Computed values

[r2SCAN] RbCuPu2S4 (rubidium copper plutonium sulfide) [Cmcm]: largest sphere-integrated spin magnetic moment = 4.71 Bohr magnetons
[HSE06] Hf5Sb4 (hafnium antimonide) [I4/m]: calculated E_gap = 0.00 eV
[r2SCAN] intermetallic LaZn2Al2 [P4/nmm]: avg. Bader vol. (La) = 23.2 Å^3, avg. Bader vol. (Zn) = 23.1 Å^3, avg. Bader vol. (Al) = 15.0 Å^3
[HSE06] intermetallic RhPt [P4/mmm] (remark: doubtful: it includes the strain energy of another functional's geometry): formation energy = 0.00 eV per atom
[r2SCAN] intermetallic BaZn13 [Fm-3c]: lightness (L*) = 86, CIELAB a* = 1, colour coordinate b* = -2, chroma C* = 3
[r2SCAN] Ac2BiHO [I-4m2]: imaginary part of the interband dielectric function at 3 eV = 9.4, imaginary part of the interband dielectric function at 5 eV = 7.2
[r2SCAN] BaPd4In4 [I4/m]: volume-normalised absorption cross-section of a small spherical particle in water over 400–700 nm = 24 μm²/μm³, volume-normalised absorption cross-section of a small spherical particle in water over 700–1350 nm = 7.4 μm²/μm³
[DD-RSH-CAM] Mg2GeSiN4 [Pmn21], N vacancy, site 2a at 0 0.64 0.65 (remark: further charges may be stable): (+/2+) thermodynamic transition level above the valence band edge = 0.91 eV, (+/2+) thermodynamic transition level below the conduction band edge = 3.90 eV, (0/+) thermodynamic transition level above the valence band edge = 3.58 eV, (0/+) thermodynamic transition level below the conduction band edge = 1.24 eV, (−/0) thermodynamic transition level above the valence band edge = 4.01 eV, (−/0) thermodynamic transition level below the conduction band edge = 0.80 eV